Simulation summary

- (1 0 0)-oriented orthorhombic Sr2ZnAsP surface (space group No. 36), outermost layer Sr2ZnAsP, subsurface Sr2ZnAsP: r2SCAN+rVV10 specific surface energy 1.08 J m⁻²
- HgTaO3 (space group P41212): PBEsol bulk modulus 112 GPa
- monoclinic Ba2Cu2ZrS5 (space group No. 12), n-type carriers: HSE06 + SOC Seebeck coefficient (1e+18 cm⁻³ doping, 600 K) -577 μV K⁻¹, Seebeck coefficient (1e+19 cm⁻³ doping, 600 K) -380 μV K⁻¹, Seebeck coefficient (1e+20 cm⁻³ doping, 600 K) -198 μV K⁻¹, Seebeck coefficient (1e+21 cm⁻³ doping, 600 K) -54 μV K⁻¹
- tetragonal Ta8Rh (space group No. 139): r²SCAN CIE 1976 lightness 81, a* (CIELAB colour) 2, b* coordinate in CIELAB colour space 6, colour coordinate C* (CIELAB) 6
- quartz (silicon dioxide) (space group No. 154), complex formed by Si-site Hf and a Si-site vacancy (Hf_Si–V_Si): r²SCAN (remark: Hf_Si–v_Si(-4) can rearrange into a lower defect; Hf_Si–v_Si(-4) has rearranged away from the named sites; Hf_Si–v_Si(-4) may not be converged; Hf_Si–v_Si can rearrange into a lower defect; v_Si(-4) may not be converged) pair binding energy for Hf_Si (q = 0) + V_Si (q = -4) ⇌ (Hf_Si-V_Si) (q = -4) (energy cost of separating the pair) 1.65 eV
- CaPtSe3 (space group P63/mmc): MACE-MPA-0 (machine-learned potential) (remark: doubtful: it relaxed to a cell whose proportions differ from the given one's by over 8%; without LO-TO splitting) ω_max(Γ) 219 cm^-1
- orthorhombic Ti3InC (space group No. 63): r²SCAN 3d-projected electron count per Ti site in the occupied bands 2.8, EF-referenced center of mass of the occupied Ti 3d partial DOS -1.81 eV, 5s-projected electron count per In site in the occupied bands 1.2, EF-referenced center of mass of the occupied In 5s partial DOS -6.06 eV, 5p-projected electron count per In site in the occupied bands 2.6, EF-referenced center of mass of the occupied In 5p partial DOS -2.31 eV
- hexagonal TbAu3In2 (space group No. 194), wavelength: 633, thickness: 10: PBEsol, for the best-conducting or the mean polarisation (remark: above a zero of ε1 at 0.74 eV that is too damped to count) lowest plasmon energy for the electric field along the most conductive direction or averaged over directions 11.87 eV
- cubic Ba2AmOsO6 (space group No. 225): r²SCAN magnetic moment per atom 0.30 μ_B/atom
- hexagonal Ba3AlN3 (space group No. 176): r²SCAN bulk modulus 33 GPa
- tetragonal TiNi2In (space group No. 123): r²SCAN (remark: without LO-TO splitting) ω_max(Γ) 288 cm^-1
- orthorhombic dicalcium plumbide (space group No. 62): r²SCAN rms vibrational amplitude of calcium along a single axis at T = 298 K 0.130 angstrom, rms vibrational amplitude of lead along a single axis at T = 298 K 0.119 angstrom
- orthorhombic Cs2Ag2HfS4 (space group No. 21): PBEsol formation energy from the elements -1.09 eV atom⁻¹
- trigonal AlGeAsO6 (space group No. 150): r2SCAN+rVV10 D_calc 5.71 g/cm³, cohesive energy per atom 5.13 eV atom⁻¹
- cubic Ti(SeO3)2 (space group No. 205): r2SCAN+rVV10 magnetic moment per atom 0.00 μ_B/atom
- monoclinic Mg2TeO5 (space group No. 15): r²SCAN elastic modulus c44 76.5 GPa, elastic modulus c55 85.9 GPa, elastic modulus c66 71.1 GPa, elastic modulus c15 30.8 GPa, elastic modulus c25 8.5 GPa, elastic modulus c35 -27.4 GPa
- Ti6CBr12 (space group P-1): r2SCAN+U+rVV10 energy above hull (E_hull) 116 meV per atom, D_calc 4.51 g/cm³
- orthorhombic Ti3SiC (space group No. 63): r²SCAN titanium 3d density of states at the Fermi energy per eV per titanium atom 0.89, silicon 3p density of states at the Fermi energy per eV per silicon atom 0.15, carbon 2p density of states at the Fermi energy per eV per carbon atom 0.059
- tetragonal La2Ni3AuSn4 (space group No. 115): r²SCAN La-site Vzz 3.29 ×10²¹ V/m², asymmetry parameter η of the La EFG tensor 0.29, abs(CQ) for La 16.4 MHz, position of the highest-frequency peak in the lanthanum NQR spectrum 3.48 MHz
- orthorhombic lithium phosphate monobasic (space group No. 33): r2SCAN + SOC Eg (r2SCAN+SOC) 6.35 eV
- orthorhombic Nd3NS3 (space group No. 62): r²SCAN conduction-band effective mass along b 0.32 m0, conduction-band effective mass along c 0.82 m0, conduction-band effective mass along a 0.94 m0
- rhombohedral CsKTe (space group No. 166): r2SCAN+D4 static dielectric constant κ 5.8
- tetragonal ordered AlP0.5As0.5 (space group No. 123): GFN1-xTB (tight binding) (remark: without LO-TO splitting) ω_max(Γ) 284 cm^-1
- hexagonal ScCuPb (space group No. 189): WC density of electronic states g(E) within roughly 0.2 eV on either side of the Fermi level 0.205 states/eV per atom